Computed values

* SnCrCu2Se4 (I-42m): r2SCAN (remark: another spin order may be lower) net moment 4.00 μB/formula unit
* CaMgCoF6 (P-31c): r2SCAN+U net moment 3.00 μB/formula unit